First-principles data

Crystal, Symmetry, Case, Theory, Remark, Result
P21/m HfTe3(001) on R-3m CdCl2(0001), -, -, r²SCAN+rVV10, -, minimum interfacial distance 3.71 angstrom; interfacial dipole energy 0.0522 eV
ordered Hf₂.₅Ti₀.₅Fe₂, P4/mmm, -, r2SCAN, -, avg. Bader charge (Hf) 1.02 e; avg. Bader charge (Ti) 0.21 e; avg. Bader charge (Fe) -1.33 e
InSnCrF₆, P3, "two-dimensional crystal, thickness 1 layer", r²SCAN+rVV10, doubtful, cleavage energy E_cl 0.4 J m⁻²
Pd₄In₃, R3̄, +2.25% [11̄00] uniaxial strain, PBEsol, -, average DOS within approximately ±0.4 eV of the Fermi level 0.373 states/eV per atom; ΔE vs. the undeformed cell 0.802 meV atom⁻¹; σ_uniaxial (tensile > 0) 0.229 GPa
witherite (BaCO₃), -, "Cu in an interstitial position (Cuᵢ), at the chemical potential limit most favorable to the defect", r²SCAN with HSE06 band edges, further charges may be stable, "E_f(q = 0, E_F = E_VBM) 4.07 eV; E_f(q = -1, E_F = E_VBM) 8.50 eV"
Rb₂PbCl₆, Fm3̄m, -, HSE06, -, theoretical bandgap 2.3 eV
sarcopside-type Ni3(PO4)2, P21/c, -, r²SCAN+U, -, effective mass of electrons along the crystallographic a axis 3.8 mₑ; effective electron mass in the b direction 8.8 mₑ
monolayer phosphorene on a Ga(010) electrode, -, -, r²SCAN+rVV10 with HSE06 band edges, "the sheet didn't stay whole; this method failed a lab check: a barrier's change between two contacts, against spectra", φ_Bn 0.692 eV; φ_Bp 0.825 eV